{"compound": "InAlP2", "space_group": "P-4m2", "system": "+1.6% biaxial strain in the (100) plane", "method": "PET-OMat-S (machine-learned potential)", "energy relative to the unstrained cell [meV/atom]": 5.299, "mean in-plane stress, positive in tension [GPa]": 2.239}